Task: estimate the r2SCAN+rVV10 result for CuNb₄Se₈ (space group C2/m).
Answer: density of states at the Fermi energy 0.47 per eV per atom

Q: What does r2SCAN+rVV10 give for RbTlMgBr₆ (space group P312)?
A: The in-plane electron effective mass m*_ab is 0.79 m₀ and the electron effective mass along c is 0.99 m₀.

Task: estimate the r2SCAN meta-GGA result for Hf₂Nb₂Pd (space group I4/mmm).
Answer: avg. Bader charge (Hf) 1.05 e, avg. Bader charge (Nb) -0.28 e and avg. Bader charge (Pd) -1.55 e

Q: What does GGA-PBEsol give for the point defect Ir_Ti in TiSi₂ (space group P3₂12) (1-in-9 replacement)?
A: The substitution energy is 0.35 eV.

Q: What does r2SCAN meta-GGA give for Ba3EuRu2O9 (space group P63/mmc)?
A: The avg. Bader charge (Ba) is 1.61 e, the avg. Bader charge (Eu) is 1.94 e, the avg. Bader charge (Ru) is 1.96 e and the avg. Bader charge (O) is -1.19 e.

Q: What does HSE06 hybrid DFT give for KTeO₃ (space group Fm-3m)?
A: The calculated minimum direct energy gap is 2.07 eV and the calculated band gap in the presence of spin-orbit coupling is 0.51 eV.

Task: estimate the PBEsol+SOC result for VIr3 (space group Pm-3m).
Answer: highest phonon energy ħω_max 35 meV

Q: What does r2SCAN meta-GGA give for TiCo₂Pt (space group P4/mmm)?
A: The bare intraband plasma frequency ħω_p is 3.81 eV, the first (lowest) plasmon energy is 11.81 eV, the solar energy absorption of an opaque layer is 40 %, the daylight transmission at 10 nm thickness is 8 %, the spectral extent of optical hyperbolicity is 0.00 eV and the ⟨ε_2^inter⟩ (800–2500 nm) is 21.

Q: What does a dielectric-dependent hybrid+SOC give for PbZrO3/LaScO3 on Sr0.5Pb0.5ZrO3(001)?
A: The valence band lineup (PbZrO₃ measured from LaScO₃) is 0.803 eV, the calculated bandgap of PbZrO₃ is 3.592 eV and the calculated bandgap of LaScO₃ is 6.066 eV.

Q: What does r2SCAN+rVV10 give for BaNdAuSe₂S (space group Cmcm)?
A: The m_e* is 0.74 m₀.

Task: estimate the r2SCAN meta-GGA result for Gd₃ScO₆ (space group R-3).
Answer: mean coefficient of linear thermal expansion at 1000 K 8.3 ×10⁻⁶ K⁻¹ and mean coefficient of linear thermal expansion at 1300 K 8.3 ×10⁻⁶ K⁻¹

Task: estimate the r2SCAN meta-GGA result for beta-Ti₂Se (for T = 600 K) (remark: metallic, and in good metals electrons carry most of the heat; the lattice part leaves out scattering by electrons, so may be too high).
Answer: grain-interior phonon thermal conductivity parallel to a at 100 nm grain size 2.3 W/m-K, lattice contribution to the thermal conductivity along b within one grain of size 100 nm 4.4 W/m-K and κ_L along c in a single 100 nm grain 2.8 W/m-K

Task: estimate the PBEsol+SOC result for CoNiCu₄ (space group P2/m).
Answer: N(E) within ~0.4 eV of E_F 0.769 states/eV per atom, maximum local spin moment 1.515 μ_B and largest single-atom μ_orb (magnitude) 0.108 μ_B

Q: What does r2SCAN shifted to the HSE06 gap give for Zn₄Ta₂O₉ (space group P-3c1)?
A: The direct absorption onset at α = 1 μm⁻¹ is 5.22 eV, the calculated energy difference ΔE (absorption onset minus band gap) is 0.45 eV, the direct absorption onset at α = 10 μm⁻¹ is 5.85 eV, the absorption coefficient at 589 nm from direct transitions is 0.00 per μm and the limiting efficiency of a 0.5-micrometre-thick solar cell based on the direct absorption spectrum is 0.0 %.

Task: estimate the r2SCAN meta-GGA result for TaMo6 (space group C2/m).
Answer: plasma frequency 7.11 eV, rms electron group velocity at E_F 8.10 ×10⁵ m/s, ρ·λ 8.30 ×10⁻¹⁶ Ω m², min. plasma freq. 7.01 eV, ω_p,max 7.20 eV and product of resistivity and electron mean free path along the most favourable axis 8.12 ×10⁻¹⁶ Ω m²

Q: What does r2SCAN meta-GGA give for Sc₂Pd₄InSn (space group R-3m)?
A: The stiffness coefficient c11 is 208 GPa, the stiffness coefficient c12 is 106 GPa, the stiffness coefficient c13 is 90.9 GPa, the stiffness coefficient c33 is 223 GPa, the stiffness coefficient c44 is 35.8 GPa and the stiffness coefficient c14 is -21.1 GPa.